First-principles data

At the DFT-r2SCAN level, HfSc₂N₃ (space group P3̄m1) shows a G of 180.9 GPa and a Young's modulus of 431 GPa.
At the DFT-r2SCAN level, a Hf₅Ga₃/Ga₂AsP (001) Schottky contact shows an interfacial energy of -0.04 J m⁻².